Simulation summary

rhombohedral SrNi<sub>2</sub>Al [R-3m] by r²SCAN (remark: metallic, and in good metals electrons carry most of the heat) → electronic thermal conductivity from the Wiedemann–Franz law at 300 K 54 W m-1 K-1, Pugh ratio (K/G) 2.27, longitudinal acoustic velocity 4.78 km s⁻¹, shear sound velocity 2.52 km s⁻¹, average elastic wave velocity v<sub>m</sub> 2.82 km s⁻¹, Debye temperature 311 K, minimum phonon thermal conductivity 0.75 W m-1 K-1
tetragonal HfPt<sub>7</sub> [I4/mmm] by v2-sregTM → near-Fermi-level density of states (DOS, window half-width ≈ 0.2 eV) 0.878 states/eV per atom
monoclinic CsRbSiTe<sub>3</sub> [P2/m] by r2SCAN+rVV10 → E<sub>f</sub> -0.8 eV/atom
cubic BaO(100) covered by tetragonal AgInSe<sub>2</sub>(103) by r2SCAN+rVV10 → W<sub>sep</sub> 0.573 J/m2, shortest interfacial contact distance 1.90 Å, dipole potential step across the interface 2.57 eV
orthorhombic LaAg<sub>2</sub>Zn [Cmcm] by r²SCAN → La 5d projected DOS at the Fermi level (states/eV per La atom) 1.38, La 4f projected DOS at the Fermi level (states/eV per La atom) 0.15, Ag 4d projected DOS at the Fermi level (states/eV per Ag atom) 0.049, Zn 3d projected DOS at the Fermi level (states/eV per Zn atom) 0.011
orthorhombic Rb<sub>5</sub>Au<sub>3</sub>O<sub>2</sub> [Pbam], (100) facet, 11.0 Å film by HSE → calculated smallest direct gap 1.723 eV
monoclinic Tl<sub>2</sub>CoCl<sub>2</sub>F<sub>2</sub> [C2/m] by r2SCAN+U+rVV10 → conduction-band effective mass 12.00 m0
monoclinic C<sub>15</sub>H<sub>18</sub>F<sub>2</sub>O<sub>4</sub> [P2<sub>1</sub>] by r2SCAN+rVV10 → electron occupation of the 2p subshell per fluorine atom 5.3, occupied F 2p band center relative to the valence band maximum -5.44 eV
CeNi2Al5 [Immm] by r²SCAN → interband ε<sub>2</sub> averaged over 800–2500 nm 32
tetragonal CoGaGe [P4/nmm] by GGA-PBEsol → local orbital moment on the most magnetic species 0.027 Bohr magnetons, ν<sub>VRH</sub> 0.266, aggregate compressional wave velocity V<sub>P</sub> 5.450 km s⁻¹, polycrystalline transverse sound velocity 3.079 km s⁻¹, Debye temperature (elastic) 423.3 K
orthorhombic YMg<sub>4</sub>Al<sub>2</sub> [Cmmm] by r²SCAN → hyperbolic bandwidth 0.00 eV, interband ε<sub>2</sub> averaged over 800–2500 nm 38
hexagonal Sc<sub>3</sub>IrGa<sub>5</sub> [P-62m] by r²SCAN → DOS at the Fermi level (SOC included) 0.29 per eV per atom
monoclinic BiPd<sub>2</sub>F<sub>8</sub> [C2/m] by r2SCAN+rVV10 → mean Bader atomic volume of bismuth 17.1 Å3, mean Bader atomic volume of palladium 13.8 Å3, mean Bader atomic volume of fluorine 14.2 Å3
rhombohedral ordered GeTe<sub>0.75</sub>S<sub>0.25</sub> [R3m] by vdW-DF-cx → mass density 5.71 g cm⁻³, energy relative to competing phases 41 meV atom⁻¹
tetragonal ErBi<sub>2</sub>O<sub>4</sub>I [P4/mmm] by HSE (remark: 4f levels left out) → calculated smallest direct band-gap energy E<sub>g</sub>,dir 2.72 eV
hexagonal Pd<sub>3</sub>Ni<sub>7</sub> [P-6m2], Ag<sub>Ni</sub> (site 2 of 4), 14.3% Ag by LDA (VWN) → near-Fermi-level density of states (DOS, window half-width ≈ 0.4 eV) 1.571 states/eV per atom, spin polarization ratio near the Fermi energy -51.91 %, total spin moment per cell 4.252 Bohr magnetons, largest single-site spin moment (m<sub>max</sub>) 0.751 Bohr magnetons
Ni7Ge2Si2 [P3m1], at 3 GPa by r²SCAN → near-Fermi-level density of states (DOS, window half-width ≈ 0.4 eV) 0.491 states/eV per atom
orthorhombic Pd<sub>3</sub>Ni<sub>5</sub> [Cmmm] by SevenNet-l3i5 (machine-learned potential) → E<sub>f</sub> 0.0 eV/atom
rhombohedral CsWBr<sub>6</sub> [R-3m], +3% biaxial strain in the (0001) plane by mBEEF → calculated E<sub>g</sub> 0.0 eV
Cs2Cr(NO3)5 [P3221] by r2SCAN+U → magnetization 0.097 T
Na4FePtO6 [C2] by r2SCAN+U → average vibrational frequency of the sodium atoms 232 1/cm, average vibrational frequency of the iron atoms 218 1/cm, average vibrational frequency of the platinum atoms 186 1/cm, average vibrational frequency of the oxygen atoms 402 1/cm
orthorhombic FeSbO<sub>4</sub> [Pbcn] by Boltzmann equation in r2SCAN+U → relative contribution of phonon coherences to the lattice thermal conductivity at 300 K (BTE, r2SCAN+U) 5.38 %, mean phonon Γ/ω at 300 K (r2SCAN+U BTE) 1.56 %
monoclinic TaS<sub>3</sub> [P2<sub>1</sub>/m] by r2SCAN+rVV10 → ħω_p (intraband, unscreened) 5.19 eV, unscreened plasma energy (minimum over polarisation directions) 1.28 eV, position of the lowest plasmon resonance 2.93 eV, width Δ(ħω) of the transparency band above the plasmon 0.00 eV, solar absorptance at zero transmittance 56 %
wurtz-stannite Cu<sub>2</sub>MnSiS<sub>4</sub> by r2SCAN, for one domain at 0 K → magnitude of d<sub>33</sub> along [001] 3.4 pC/N